First-principles data

## triclinic C$_{2}$H$_{12}$N$_{2}$O$_{7}$P$_{2}$ (P$\bar{1}$)
r2SCAN+rVV10 results
mean electron effective mass: 0.76 m_e

## C22H14BrN3 (Cc)
r2SCAN+rVV10 results
mean electron effective mass: 36.00 m_e

## monoclinic Ag$_{2}$Co$_{3}$F$_{8}$ (C2/m)
r2SCAN+U results
mean electron effective mass: 0.56 m_e

## tetragonal Ag$_{2}$ScGaS$_{4}$ (I$\bar{4}$2m)
DFT (r2SCAN) results
mean electron effective mass: 1.06 m_e

## Zr2SeS3 (C2/m)
r2SCAN+rVV10 results
mean electron effective mass: 0.53 m_e

## rhombohedral Mn$_{2}$GaCr$_{3}$Se$_{8}$ (R$\bar{3}$m)
DFT (r2SCAN) results
mean electron effective mass: 0.31 m_e

## monoclinic Mo$_{3}$S$_{3}$SeTe$_{2}$ (Cm)
r2SCAN+D3(BJ) results
mean electron effective mass: 0.76 m_e

## PbSi5C6 (Pmm2)
WC results
remark: doubtful
mean electron effective mass: 0.29 m_e

## trigonal Hf$_{3}$Br$_{2}$Cl$_{4}$ (P3m1)
r2SCAN+D3(BJ) results
mean electron effective mass: 0.61 m_e

## monoclinic CaNp$_{2}$Cl$_{8}$ (C2/m)
r2SCAN+rVV10 results
mean electron effective mass: 38.00 m_e

## trigonal RaFeTeO$_{6}$ (P312)
r2SCAN+U results
mean electron effective mass: 1.80 m_e

## tetragonal K$_{2}$MnCl$_{5}$ (I4mm)
r2SCAN+U+rVV10 results
mean electron effective mass: 3.80 m_e

## Tl4VCl7 (C2/m)
r2SCAN+U+rVV10 results
mean electron effective mass: 48.00 m_e

## tetragonal LaCeO$_{2}$Br$_{2}$ (P4mm)
r2SCAN+rVV10 results
mean electron effective mass: 4.40 m_e

## Pa2N3Cl (C2/m)
r2SCAN+rVV10 results
mean electron effective mass: 5.80 m_e

## monoclinic AlNO$_{4}$ (P2$_{1}$)
DFT (PBEsol) results
mean electron effective mass: 0.56 m_e